{"compound": "PbS2", "space_group": "I4/mcm", "method": "r2SCAN", "wavenumber shift per unit pressure of the highest-lying mode [cm-1/GPa]": 5.0, "Gruneisen parameter of the highest phonon mode": 0.58, "lowest mode gamma of vibrations at 50 cm-1 or higher": 0.54, "B_0 [GPa]": 57}